DFT results

Calculations on CdIr<sub>7</sub> (#225) with vdW-DF-cx yield a calculated band gap of 0.00 eV.

Calculations on MnW<sub>3</sub>P<sub>6</sub>O<sub>24</sub> (#146) with r2SCAN+U yield an electron mass (in the ab plane) of 3.5 m_e and an electron mass (along c) of 2.9 m_e.

Calculations on C17H12BrF5N2 (P1) with r2SCAN+rVV10 yield an electron mass (at 11° from [01−1]) of 3.9 m_e, an electron mass (at 24° from [1−10]) of 9.0 m_e and an electron mass (at 18° from [111]) of 19 m_e.

Calculations on GaPd<sub>2</sub>SrAs (#129) with r²SCAN yield a calculated band gap of 0.00 eV.

With r2SCAN+rVV10, we obtain for NpB2O6 (C2) a bulk over shear modulus of 1.66, a longitudinal sound speed of 4.32 km/s, a transverse sound speed of 2.50 km/s, a mean sound speed of 2.77 km/s, a Debye temperature of 356 K and a minimum lattice thermal conductivity of 0.96 W/(m K).

Calculations on Ti<sub>3</sub>CrS<sub>6</sub> (#163) with HSE06 yield a calculated least direct gap of 0.49 eV.

With r²SCAN, we obtain for RhYSr<sub>2</sub>O<sub>6</sub> (#225) a site moments (Rh) of 0.95 μB and a site moments (O) of 0.12 μB.

Calculations on Fe<sub>2</sub>ScCaSi<sub>2</sub>C (#8) with r²SCAN yield a log moment slope with log volume of 5.98 and a hydrostatic bulk modulus of 96.6 GPa.

With HSE06@PBE, we obtain for NbHfPbNaO<sub>6</sub> (#216) a calculated band gap of 4.52 eV.

Calculations on SnGeO<sub>2</sub> (#7) with BEEF-vdW yield a volume of 20.6 Å³ per atom.

With r2SCAN+rVV10, we obtain for Fm-3m K2S(111) on P63/mmc BN(0001) a work of separation of 0.224 J/m², a shortest distance across of 3.10 Å and an interface dipole of -0.0858 eV.

With r2SCAN+U, we obtain for CrMnCoO<sub>4</sub> (#91) a rms displacement at 298 K (Co, c) of 0.070 Å, a rms displacement at 298 K (Co, perpendicular to c) of 0.069 Å, a rms displacement at 298 K (Mn, c) of 0.065 Å, a rms displacement at 298 K (Mn, perpendicular to c) of 0.059 Å, a rms displacement at 298 K (Cr, c) of 0.059 Å and a rms displacement at 298 K (Cr, perpendicular to c) of 0.058 Å.

When HgS (α (cinnabar), P3121) is measured, the formation enthalpy is -58.2 kJ/mol (298 K). Calculations on mercury sulfide (HgS) (#136) with vdW-DF3-opt2 (remark: doubtful: it includes the strain energy of another functional's geometry) yield an energy of formation of -0.17 eV per atom.

With r²SCAN, we obtain for the Mössbauer signal from 121Sb nuclei in Tl<sub>2</sub>RbSbO<sub>4</sub> (#8) an isomer shift against InSb (Sb) of 5.97 mm/s, a quadrupole coupling (Sb) of 2.23 mm/s, a field gradient Vzz (Sb) of -5.09 ×10²¹ V/m² and a field gradient's asymmetry (Sb) of 0.43.

Calculations on InGaTe3 (Cmc21) with rev-vdW-DF2 yield a calculated smallest direct gap of 0.407 eV.

With r²SCAN, we obtain for Pt<sub>3</sub>MgSr<sub>2</sub>Si<sub>4</sub> (#115) a width of hyperbolic range of 0.00 eV and a mean interband ε2 from 800 to 2500 nm of 30.